Calculated properties

tetragonal N5Ta4 (I4/m) was studied in r²SCAN, where its width of the clear window above the lowest plasmon equals 0.00 eV, its width of the hyperbolic range of photon energy equals 0.81 eV, its lightness L* equals 85.2, its yellowness b* equals 8, its least plasma energy over polarisations equals 2.96 eV and its ratio of the second-greatest to the greatest of the three principal plasma energies equals 0.36.